DFT results

- gadolinium digermanate (space group No. 1): r²SCAN valence-band effective DOS at 300 K 7.3e+20 cm^-3, valence-band separation E_v1 − E_v2 within the VBM spin channel 0.05 eV, magnitude of the VBM offset between spin channels 0.00 eV
- niobium monoselenide (space group No. 129): r²SCAN density of states N(E) averaged over approximately E_F ± 0.2 eV 0.826 states/eV per atom